DFT results

crystal; space group; functional; spin-only magnetisation [T]
Ir₂FeAl; Fm3̄m; r2SCAN with spin–orbit coupling; 0.98